FeAl (space group Pnma)
functional: MACE-MPA-0 (machine-learned potential)
volume of the conventional unit cell: 100.9 Å³
number of atoms in the cell: 8

Cs3PSeS2 (space group Cm)
functional: hybrid DFT (HSE06)
unit cell volume (14 atoms): 521.2 Å³

PbTi2SnS6 (space group P4/mmm)
functional: PET-OMAD-S (machine-learned potential)
unit-cell volume: 206.7 Å³
number of atoms in the cell: 10

Nd2CoO4 (space group I4/mmm)
functional: rigid-ion Morse (force field)
volume of the unit cell: 190.2 Å³
number of formula units Z: 2